First-principles data

crystal  space group  functional  result  experiment
monoclinic Li3MnV2Se6  No. 12  r²SCAN  energy above hull (E_hull) 13 meV/atom; energy of cohesion 3.82 eV/atom; density of states at the Fermi energy 0.23 per eV per atom; γ_bare 6.6 mJ/(mol K²); crystallographic density Dx 4.82 g/cm^3  -
rhombohedral La2YRh9  No. 166  r²SCAN  energy above hull (E_hull) 32 meV/atom; energy of cohesion 5.62 eV/atom; density of states at the Fermi energy 0.99 per eV per atom; γ_bare 27.8 mJ/(mol K²); crystallographic density Dx 10.06 g/cm^3  -
tetragonal Ba2Pt4ZnIn3  No. 115  r²SCAN  energy above hull (E_hull) 50 meV/atom; energy of cohesion 4.30 eV/atom; density of states at the Fermi energy 0.49 per eV per atom; γ_bare 11.6 mJ/(mol K²); crystallographic density Dx 10.23 g/cm^3; heat of formation with spin-orbit effects included -0.713 eV/atom  -
orthorhombic CaSn2Sb2  No. 63  r2SCAN+rVV10  energy above hull (E_hull) 135 meV/atom; energy of cohesion 3.28 eV/atom; density of states at the Fermi energy 0.32 per eV per atom; γ_bare 3.70 mJ/(mol K²); crystallographic density Dx 6.16 g/cm^3; heat of formation with spin-orbit effects included -0.329 eV/atom  -
monoclinic La2AgZn2  No. 12  r²SCAN  energy above hull (E_hull) 25 meV/atom; energy of cohesion 3.06 eV/atom; density of states at the Fermi energy 0.68 per eV per atom; γ_bare 8.05 mJ/(mol K²); crystallographic density Dx 6.88 g/cm^3  -
tetragonal ThNi2Si2  No. 139  r²SCAN  energy above hull (E_hull) 14 meV/atom; energy of cohesion 5.77 eV/atom; density of states at the Fermi energy 0.50 per eV per atom; γ_bare 5.90 mJ/(mol K²); crystallographic density Dx 8.54 g/cm^3; heat of formation with spin-orbit effects included -0.859 eV/atom  density 8.49 g/cm³ (ThCr2Si2 type, X-ray density, X-ray diffraction)
Zr4SnC2Se  P-6m2  r²SCAN  energy above hull (E_hull) 7 meV/atom; energy of cohesion 6.60 eV/atom; density of states at the Fermi energy 0.37 per eV per atom; γ_bare 6.88 mJ/(mol K²); crystallographic density Dx 7.03 g/cm^3; heat of formation with spin-orbit effects included -1.128 eV/atom  -
monoclinic ScZr5  No. 8  r²SCAN  energy above hull (E_hull) 20 meV/atom; energy of cohesion 5.41 eV/atom; density of states at the Fermi energy 0.66 per eV per atom; γ_bare 9.36 mJ/(mol K²); crystallographic density Dx 5.89 g/cm^3  -
Sc5ZrN6  C2/m  r²SCAN  energy above hull (E_hull) 0.0 meV/atom; energy of cohesion 6.73 eV/atom; density of states at the Fermi energy 0.13 per eV per atom; γ_bare 3.6 mJ/(mol K²); crystallographic density Dx 4.83 g/cm^3  -
Y9Mg4Ru  P63/mmc  r²SCAN  energy above hull (E_hull) 0.0 meV/atom; energy of cohesion 3.76 eV/atom; density of states at the Fermi energy 0.85 per eV per atom; γ_bare 28.1 mJ/(mol K²); crystallographic density Dx 4.15 g/cm^3  -
orthorhombic Ba12SrAu5  No. 71  r²SCAN  energy above hull (E_hull) 43 meV/atom; energy of cohesion 2.85 eV/atom; density of states at the Fermi energy 0.89 per eV per atom; γ_bare 37.6 mJ/(mol K²); crystallographic density Dx 5.30 g/cm^3; heat of formation with spin-orbit effects included -0.438 eV/atom  -
cubic ScRhSb  No. 216  r²SCAN  energy above hull (E_hull) 0.0 meV/atom; energy of cohesion 5.05 eV/atom; density of states at the Fermi energy 0.86 per eV per atom; γ_bare 6.12 mJ/(mol K²); crystallographic density Dx 7.21 g/cm^3; heat of formation with spin-orbit effects included -1.045 eV/atom  -
monoclinic Sr3Zn4Ga2  No. 12  r²SCAN  energy above hull (E_hull) 6 meV/atom; energy of cohesion 2.24 eV/atom; density of states at the Fermi energy 0.58 per eV per atom; γ_bare 12.42 mJ/(mol K²); crystallographic density Dx 4.92 g/cm^3  -
monoclinic PtAgAu  No. 12  r²SCAN  energy above hull (E_hull) 52 meV/atom; energy of cohesion 4.00 eV/atom; density of states at the Fermi energy 0.37 per eV per atom; γ_bare 2.61 mJ/(mol K²); crystallographic density Dx 16.7 g/cm^3; heat of formation with spin-orbit effects included -0.004 eV/atom  -
Cu5Ga3  Cmmm  r²SCAN  energy above hull (E_hull) 57 meV/atom; energy of cohesion 3.56 eV/atom; density of states at the Fermi energy 0.27 per eV per atom; γ_bare 5.04 mJ/(mol K²); crystallographic density Dx 8.64 g/cm^3  -
Ca2AlSi  Amm2  r²SCAN  energy above hull (E_hull) 21 meV/atom; energy of cohesion 3.58 eV/atom; density of states at the Fermi energy 0.29 per eV per atom; γ_bare 2.76 mJ/(mol K²); crystallographic density Dx 2.16 g/cm^3  -
tetragonal Hf3Cu2Au  No. 99  r²SCAN  energy above hull (E_hull) 72 meV/atom; energy of cohesion 5.30 eV/atom; density of states at the Fermi energy 0.66 per eV per atom; γ_bare 9.36 mJ/(mol K²); crystallographic density Dx 13.46 g/cm^3; heat of formation with spin-orbit effects included -0.265 eV/atom  -
tetragonal Ba5SnGe2  No. 140  r²SCAN  energy above hull (E_hull) 0.0 meV/atom; energy of cohesion 3.36 eV/atom; density of states at the Fermi energy 0.24 per eV per atom; γ_bare 4.56 mJ/(mol K²); crystallographic density Dx 4.91 g/cm^3; heat of formation with spin-orbit effects included -0.713 eV/atom  -
monoclinic CoRh2Te4  No. 12  r²SCAN  energy above hull (E_hull) 67 meV/atom; energy of cohesion 3.86 eV/atom; density of states at the Fermi energy 0.26 per eV per atom; γ_bare 4.34 mJ/(mol K²); crystallographic density Dx 8.35 g/cm^3; heat of formation with spin-orbit effects included -0.326 eV/atom  -
hexagonal SmAgSi  No. 189  r²SCAN  energy above hull (E_hull) 0.0 meV/atom; density of states at the Fermi energy 0.13 per eV per atom; γ_bare 0.90 mJ/(mol K²); crystallographic density Dx 7.58 g/cm^3  -
Y3Sc3RuBi2  P-62m  r2SCAN+rVV10  energy above hull (E_hull) 0.0 meV/atom; energy of cohesion 4.87 eV/atom; density of states at the Fermi energy 0.78 per eV per atom; γ_bare 16.56 mJ/(mol K²); crystallographic density Dx 6.70 g/cm^3; heat of formation with spin-orbit effects included -0.694 eV/atom  -
hexagonal Y2CoSi3  No. 191  r²SCAN  energy above hull (E_hull) 23 meV/atom; energy of cohesion 5.27 eV/atom; density of states at the Fermi energy 0.47 per eV per atom; γ_bare 6.72 mJ/(mol K²); crystallographic density Dx 4.83 g/cm^3  -
orthorhombic NiRuGaAl  No. 47  r²SCAN  energy above hull (E_hull) 2 meV/atom; energy of cohesion 4.94 eV/atom; density of states at the Fermi energy 0.24 per eV per atom; γ_bare 2.24 mJ/(mol K²); crystallographic density Dx 8.44 g/cm^3  -
orthorhombic Pt3Bi2  No. 72  r²SCAN  energy above hull (E_hull) 85 meV/atom; energy of cohesion 4.46 eV/atom; density of states at the Fermi energy 0.33 per eV per atom; γ_bare 3.85 mJ/(mol K²); crystallographic density Dx 16 g/cm^3; heat of formation with spin-orbit effects included -0.012 eV/atom  -